Computed values

compound & space group & method & result \\
\hline
wurtzite InSb & P63mc & SCAN & unit cell volume (4 atoms) 137.4 Å³ \\
CsTiSbO4 & P21/m, monoclinic & r2SCAN+rVV10 & unit cell volume 271.5 Å³; number of atoms in the cell 14 \\
indium niobium fluoride (InNbF8) & I4/m, tetragonal & r2SCAN+rVV10 & unit cell volume 447.2 Å³; number of formula units Z 2; volume per atom 22.36 Å³ \\
half-Heusler NbIrGe & F-43m, cubic & DFT (r2SCAN) & unit cell volume 214.7 Å³; number of atoms in the cell 12 \\
body-centered tetragonal NbO2 & I41/a, tetragonal & DFT (r2SCAN) & unit cell volume 1129 Å³; number of formula units Z 32; volume per atom 11.76 Å³ \\
beta-GaS & - & vdW-DF-C09 & unit cell volume 172.4 Å³; number of formula units Z 4 \\
intermetallic Pd2AuInSn & P3m1, trigonal & optB88-vdW & unit cell volume 99.82 Å³; number of formula units Z 1; volume per atom 19.96 Å³ \\
scandium titanium bismuth phosphide (Sc3TiBi2P2) & P3m1, trigonal & DFT (PBEsol) & unit cell volume (Z = 1) 166.0 Å³ \\
Na2N & P4/nmm & rev-vdW-DF2 & unit cell volume 291.4 Å³; number of formula units Z 4 \\
RbMnCrS2 & Cccm & DFT (r2SCAN) & unit cell volume (20 atoms) 444.2 Å³ \\
MgSnCTe & R3m & PET-OMat-S (machine-learned potential) & unit cell volume (hexagonal axes, Z = 3) 281.6 Å³; volume per atom 23.47 Å³ \\
4H-Ge & P63/mmc, hexagonal & LAK & unit cell volume (8 atoms) 194.1 Å³; volume per atom 24.26 Å³ \\